{"formula": "NaY2S3", "sg": "P63/mmc", "xc": "r²SCAN", "√⟨v_F²⟩ [10⁵ m/s]": 6.27, "plasma frequency ωp along a [eV]": 3.93, "plasma energy along the b direction [eV]": 3.93, "c-axis plasma frequency [eV]": 0.96}
{"formula": "cubic Rb3Bi4O12 (rubidium bismuth oxide)", "sg": "Im-3m, no. 229", "xc": "r²SCAN", "√⟨v_F²⟩ [10⁵ m/s]": 2.91, "plasma frequency ωp along a [eV]": 2.36, "plasma energy along the b direction [eV]": 2.36, "c-axis plasma frequency [eV]": 2.36}
{"formula": "Sc3AsSe", "sg": "R3m", "xc": "r²SCAN", "√⟨v_F²⟩ [10⁵ m/s]": 3.44, "plasma frequency ωp along a [eV]": 2.43, "plasma energy along the b direction [eV]": 2.43, "c-axis plasma frequency [eV]": 2.32}
{"formula": "PrCr2Al20", "sg": "Fd-3m", "xc": "r²SCAN", "√⟨v_F²⟩ [10⁵ m/s]": 3.85, "plasma frequency ωp along a [eV]": 3.04, "plasma energy along the b direction [eV]": 3.04, "c-axis plasma frequency [eV]": 3.04}
{"formula": "cubic intermetallic Li2CuSn", "sg": "F-43m, no. 216", "xc": "r²SCAN", "√⟨v_F²⟩ [10⁵ m/s]": 10.48, "plasma frequency ωp along a [eV]": 6.87, "plasma energy along the b direction [eV]": 6.87, "c-axis plasma frequency [eV]": 6.87}
{"formula": "hexagonal Ni5Si3 (nickel silicide)", "sg": "P63/mcm, no. 193", "xc": "r²SCAN", "√⟨v_F²⟩ [10⁵ m/s]": 3.84, "plasma frequency ωp along a [eV]": 3.13, "plasma energy along the b direction [eV]": 3.13, "c-axis plasma frequency [eV]": 4.36}
{"formula": "rhombohedral Hf14Zr2C9 (hafnium zirconium carbide)", "sg": "R-3m, no. 166", "xc": "r²SCAN", "√⟨v_F²⟩ [10⁵ m/s]": 2.64, "plasma frequency ωp along a [eV]": 2.03, "plasma energy along the b direction [eV]": 2.03, "c-axis plasma frequency [eV]": 1.79, "intermediate plasma frequency ωp normalized to the smallest ωp": 1.1}
{"formula": "B20 PtAl", "sg": "P213, no. 198", "xc": "r²SCAN", "√⟨v_F²⟩ [10⁵ m/s]": 5.84, "plasma frequency ωp along a [eV]": 2.91, "plasma energy along the b direction [eV]": 2.91, "c-axis plasma frequency [eV]": 2.91}
{"formula": "orthorhombic intermetallic ScNiCu2", "sg": "Pmmn, no. 59", "xc": "r²SCAN", "√⟨v_F²⟩ [10⁵ m/s]": 5.26, "plasma frequency ωp along a [eV]": 4.71, "plasma energy along the b direction [eV]": 4.99, "c-axis plasma frequency [eV]": 3.81}
{"formula": "rhombohedral Sn5Te6 (tin telluride)", "sg": "R-3m, no. 166", "xc": "r²SCAN", "√⟨v_F²⟩ [10⁵ m/s]": 4.43, "plasma frequency ωp along a [eV]": 2.68, "plasma energy along the b direction [eV]": 2.68, "c-axis plasma frequency [eV]": 2.10}